Calculated properties

Within r²SCAN + spin-orbit coupling, VMnAl [P3m1] is found to have a m$_{L}$(V) with spins along the c direction of -0.018 μ_B and an orbital moment μ$_{L}$ of V for spins parallel to the a axis of -0.017 μ_B.

cubic BaF2 [Fm-3m] (at 300 K) was studied in r2SCAN meta-GGA, where its phonon frequency below which 50% of the heat is carried for a grain size of 100 nm equals 71 1/cm and its phonon frequency below which 90% of the heat is carried for a grain size of 100 nm equals 189 1/cm.

GaCr$_{2}$Ti$_{2}$S$_{8}$ [Imm2] was studied in r2SCAN meta-GGA, where its computed energy band gap equals 0.00 eV.

Sr3Rh2Zn [R-3c] was studied in r2SCAN meta-GGA, where its V$_{zz}$ at the Sr nucleus equals 5.74 ×10²¹ V/m², its η of the EFG at Sr equals 0.18, its magnitude of the Sr quadrupole coupling constant equals 42.4 MHz, its maximum strontium nuclear quadrupole resonance (NQR) frequency equals 7.04 MHz, its V$_{zz}$ at the Rh nucleus equals -4.68 ×10²¹ V/m² and its η of the EFG at Rh equals 0.00.

Within HSE06 hybrid DFT, Ba$_{4}$CaCu$_{2}$Fe$_{4}$F$_{28}$ [C2] is found to have a largest magnitude of the magnetisation integrated over one Fe-centred atomic sphere of 4.08 μ_B and a largest magnitude of the magnetisation integrated over one F-centred atomic sphere of 0.14 μ_B.

Within r2SCAN meta-GGA, EuAu$_{2}$ [Imma] is found to have a V$_{zz}$ at the Eu nucleus of 3.03 ×10²¹ V/m², a η of the EFG at Eu of 0.67, a magnitude of the Eu quadrupole coupling constant of 66.2 MHz and a maximum europium nuclear quadrupole resonance (NQR) frequency of 18.5 MHz.

BaCuF4 [Cmc21] was studied in r2SCAN meta-GGA, where its shear modulus equals 26.2 GPa, its modulus of elasticity equals 68.8 GPa, its Poisson's ratio ν equals 0.31, its ρ$_{calc}$ equals 5.34 g cm⁻³, its modulus of hydrostatic compression equals 61.0 GPa and its universal anisotropic index equals 0.43.

Within HSE06 + spin-orbit coupling, holes in the valence band of CuAlSeS [Cc] is found to have a max. power factor/τ (T = 300 K) of 12 ×10¹⁰ W/(m K² s), a max. power factor/τ (T = 600 K) of 38 ×10¹⁰ W/(m K² s) and a max. power factor/τ (T = 900 K) of 59 ×10¹⁰ W/(m K² s).

CdZnSeTe [R3m] was studied in PET-OMat-S (machine-learned potential), where its lowest zone-center optical phonon frequency (negative if imaginary) equals 35.96 1/cm, its average lattice thermal conductivity at 300 K equals 2.614 W/mK, its κ$_{L}$ perpendicular to c at 300 K equals 2.493 W/mK, its c-axis lattice thermal conductivity at 300 K equals 2.857 W/mK and its κ$_{l}$,avg (300 K, no isotope scattering) equals 2.648 W/mK.

Pt$_{3}$Cu$_{3}$Al$_{2}$ [Pmmm] was studied in r2SCAN meta-GGA, where its real dielectric function ε$_{1}$(633 nm) equals -8.2 and its ε$_{2}$ at 633 nm equals 19.

Within DFT (PBEsol), Hf2CS [R3m] is found to have a bulk modulus B of 190 GPa.

Within r2SCAN meta-GGA, Ti$_{2}$VIr [P4/mmm] is found to have a resistivity–mean free path product along the worst axis of 16.8 ×10⁻¹⁶ Ω m².

Holes in the valence band of Ba$_{2}$Al$_{2}$O$_{5}$ [Imma] was studied in HSE06 + spin-orbit coupling, where its absolute Seebeck coefficient S(T = 900 K) at doping level N = 1e+18 cm⁻³ equals 817 uV/K, its absolute Seebeck coefficient S(T = 900 K) at doping level N = 1e+19 cm⁻³ equals 618 uV/K, its absolute Seebeck coefficient S(T = 900 K) at doping level N = 1e+20 cm⁻³ equals 420 uV/K and its absolute Seebeck coefficient S(T = 900 K) at doping level N = 1e+21 cm⁻³ equals 223 uV/K.

Within r2SCAN meta-GGA, Pd2Cu3Ga8 [Cmmm] is found to have an average QTAIM atomic volume of Pd of 19.8 Å³, an average QTAIM atomic volume of Cu of 13.6 Å³ and an average QTAIM atomic volume of Ga of 15.5 Å³.

BaZrPt [P4/nmm] was studied in r2SCAN meta-GGA, where its average volume per atom equals 28.8 A^3/atom.

In the lab, KTaO3 (Pm-3m) shows a C44 of 107.1 GPa. Within LAK, cubic perovskite KTaO$_{3}$ is found to have an elastic stiffness c33 of 456 GPa, an elastic stiffness c44 of 109 GPa and an elastic stiffness c66 of 109 GPa.

The (010) surface of YPdGe [Imm2] (ending in 2 Y over PdGe) was studied in r2SCAN meta-GGA, where its WF equals 3.20 eV.

Within r²SCAN with HSE06 band edges, a Nb-on-W substitution (NbW) in Lu$_{2}$WO$_{6}$ [P2$_{1}$2$_{1}$2$_{1}$] is found to have a trap level E$_{t}$ − E$_{v}$ (-/0) of 1.27 eV and a trap depth E$_{c}$ − E$_{t}$ (-/0) of 3.70 eV.

Ag$_{2}$HgSiSe$_{2}$S$_{2}$ [C2] was studied in G₀W₀@r²SCAN (with r²SCAN's spin-orbit coupling added), where its computed spin-orbit-corrected G0W0 minimum direct gap equals 1.45 eV and its computed E$_{g}$,dir − E$_{g}$ (G0W0+SOC) equals 0.14 eV.

Within DFT-LDA, a (11-20)-oriented surface of CsReCl$_{6}$ [R-3] (d$_{slab}$ = 4.7 Å) is found to have a net spin moment of 0.25 μ_B/atom.

LaTb3Cr4O12 [Pm] was studied in r²SCAN+U (remark: 4f levels left out), where its E_above_hull equals 12 meV per atom, its ρ$_{calc}$ equals 7.51 g cm⁻³ and its μ$_{net}$ without 4f moments equals 0.00 μB per formula unit.

Within r²SCAN+rVV10, LaRu$_{2}$(100) on CaO(100) is found to have a smallest cross-interface atomic separation of 2.11 Å and an interfacial dipole energy of 1.92 eV.

Within r2SCAN meta-GGA, NbW$_{5}$ [Cmmm] is found to have a nearest-neighbour W–W distance of 2.73 Å and a minimum Nb–W interatomic distance of 2.76 Å.

FePO4·2H2O [P21/c] was studied in r²SCAN+U, where its dE_g/dP equals 37.6 meV/GPa, its computed volume deformation potential of the band gap a$_{V}$ equals -2.43 eV, its computed volume deformation potential of the minimum direct band gap equals -2.48 eV, its log-log slope of magnetic moment versus volume equals 0.00 and its modulus of hydrostatic compression equals 64.6 GPa.